Calculated properties

HSE06 hybrid DFT predicts that LiHF2 (space group Pnnm) has a formation enthalpy of -2.39 eV per atom. Experimentally, LiHF2 (R-3m) has a formation enthalpy of -945.3 kJ/mol, or -2.449 eV/atom (298 K).
DFT (PBEsol) gives rhombohedral TlSbTe2 (space group #166) a formation enthalpy of -0.20 eV per atom.